Bi₂Se₃(100) surface (C2/m, No. 12), top layer Se, then Bi and Se, from the bulk band edges
functional: HSE06
surface electron affinity: 4.88 eV

NaN3 (R-3m), (11-20) surface, ending in NaN3 over NaN3, from the bulk band edges
functional: HSE06
surface electron affinity: 0.70 eV

Ba2ZnGe2OS6 (P-421m), (100) surface, ending in S over Ba, from the bulk band edges
functional: HSE06
surface electron affinity: 3.45 eV

AgSbS2 (P4mm), (100) surface, 8.2 Å film
functional: rMS-RPBEl
surface electron affinity: 4.43 eV

HoNbO₄(010) surface (C2/c, No. 15), top layer 2 O, then Ho, from the bulk band edges
functional: HSE06
remark: 4f levels left out
surface electron affinity: 3.27 eV

SbBO₃, point defect Zn_Sb in a sheet, 1 of 6 replaced
functional: r²SCAN+D3(BJ)
remark: doubtful
electron affinity: 5.83 eV

ordered SnSe₀.₅Te₀.₅, 2D slab
functional: MS2
electron affinity: 3.60 eV

Mg₂GeO₄(010) surface (Pnma, No. 62), top layer a half layer of Mg, then O, from the bulk band edges
functional: r2SCAN
surface electron affinity: 2.91 eV

Li7Nb8O24 (P1), (001) surface, ending in LiO over O, from the bulk band edges
functional: r2SCAN
surface electron affinity: 5.58 eV

InAl₃P₃Sb(112̄0) surface (R3m, No. 160), 6.1-Å-thick slab
functional: LDA
surface electron affinity: 5.13 eV

CaYCuSe₃(011) surface (Cmcm, No. 63), top layer Cu, then Se, from the bulk band edges
functional: r2SCAN
surface electron affinity: 4.40 eV

cubic perovskite CsCdF₃(210) surface, top layer F (out of CsF), then CdF (out of CdF₂) and CsF, from the bulk band edges
functional: HSE06
surface electron affinity: 3.32 eV